DFT (PBE) predicts that rock-salt yttrium monosulphide [Fm-3m] has a unit cell volume (8 atoms) of 168.8 Å³. DFT (PBEsol) predicts that bismuth sesquioxide [Fdd2] has a unit cell volume of 658.0 Å³, a number of formula units Z of 8 and a volume per atom of 16.45 Å³. hybrid DFT (HSE06) predicts that intermetallic Ru₂CoAl₄ [R-3m] has a unit cell volume (hexagonal axes) of 293.3 Å³, a number of formula units Z of 3 and a volume per atom of 13.97 Å³. r2SCAN+U predicts that Cs3Mo3(PO4)(SO4)5 [P1] has a unit cell volume of 574.6 Å³ and a number of atoms in the cell of 36. r2SCAN+U gives perovskite CaMoO₃ a unit cell volume (20 atoms) of 240.4 Å³. DFT (r2SCAN) gives Sc₃Sb₂Te [Cmcm] a unit cell volume of 622.6 Å³ and a number of formula units Z of 4. HSE06+D3 gives TaSe₇F₄₈ [R-3] a unit cell volume (hexagonal axes) of 2503 Å³ and a number of formula units Z of 3. DFT (PBE) predicts that rock-salt InN [Fm-3m] has a unit cell volume of 105.8 Å³ and a number of atoms in the cell of 8. DFT (PBE) predicts that yttrium aluminum fluoride (YAl₃F₁₂) [Im-3m] has a unit cell volume of 459.8 Å³ and a number of atoms in the cell of 32. DFT (PBE) predicts that carbon dioxide [P6₃/mmc] has a unit cell volume (12 atoms) of 127.8 Å³ and a volume per atom of 10.65 Å³. DFT (r2SCAN) gives NiAu7 [Fm-3m] a unit cell volume (Z = 4) of 535.0 Å³. rev-vdW-DF2 gives W₄PBr [P4mm] a unit cell volume (Z = 1) of 105.7 Å³. DFT (PBE) gives MgZn2-type Mo₂Ni₃Si a unit cell volume (Z = 2) of 147.4 Å³ and a volume per atom of 12.28 Å³. PBE+D3 gives Nb3Se5Cl7 [P21/m] a unit cell volume of 733.5 Å³ and a number of atoms in the cell of 30. DFT (r2SCAN) gives Ga₂NAs [R3m] a unit cell volume (hexagonal axes, 12 atoms) of 201.3 Å³ and a volume per atom of 16.78 Å³. hybrid DFT (HSE06) gives In2AlNAs2 [Cm] a unit cell volume of 256.7 Å³ and a number of atoms in the cell of 12. DFT (PBEsol) predicts that rutile tin(IV) oxide has a unit cell volume of 73.28 Å³, a number of atoms in the cell of 6 and a volume per atom of 12.21 Å³. PET-OMat-S (machine-learned potential) gives Heusler LuAu₂In a unit cell volume of 328.3 Å³, a number of formula units Z of 4 and a volume per atom of 20.52 Å³. r2SCAN-L gives intermetallic Hf₂Ga₃ [P-1] a unit cell volume (Z = 1) of 90.08 Å³. DFT (PBEsol) gives Mg₂ZrGeO₆ [R3] a unit cell volume (hexagonal axes, 30 atoms) of 315.8 Å³. OFR2 predicts that palladium nickel silicide (PdNiSi₄) [R-3m] has a unit cell volume (hexagonal axes) of 260.8 Å³ and a number of atoms in the cell of 18. DFT (PBEsol) gives palladium [I4/mmm] a unit cell volume of 29.32 Å³ and a number of atoms in the cell of 2. DFT (PBEsol) gives BaMgYWO₆ [Cm] a unit cell volume of 262.2 Å³ and a number of atoms in the cell of 20. MACE-MPA-0 (machine-learned potential) gives Mg₆TeSeO₁₂ [R-3] a unit cell volume (hexagonal axes, 60 atoms) of 661.8 Å³ and a volume per atom of 11.03 Å³. DFT (r2SCAN) gives KAlS2 [I-42d] a unit cell volume of 400.6 Å³ and a number of atoms in the cell of 16. DFT (r2SCAN) gives Li₂HgGeSe₄ [Pmn2₁] a unit cell volume of 397.6 Å³ and a number of atoms in the cell of 16. vdW-DF2 predicts that intermetallic RhGa₂In [I-4m2] has a unit cell volume (8 atoms) of 160.1 Å³. DFT (r2SCAN) predicts that intermetallic Ba₂Pd₆ZnSn [C2/m] has a unit cell volume of 455.6 Å³ and a number of atoms in the cell of 20. r2SCAN+rVV10 predicts that intermetallic Rh₂NiAl₄ [R-3m] has a unit cell volume (hexagonal axes) of 295.3 Å³ and a number of atoms in the cell of 21. DFT (r2SCAN) predicts that ordered Ge₀.₈₇₅Si₀.₁₂₅ [P3m1] has a unit cell volume (8 atoms) of 180.0 Å³. DFT (r2SCAN) gives ordered Hf₀.₅Ti₀.₅B [Pmc2₁] a unit cell volume of 94.40 Å³ and a number of atoms in the cell of 8. DFT (PBE) gives YB₂C₂ [Pbam] a unit cell volume of 211.0 Å³ and a number of formula units Z of 4.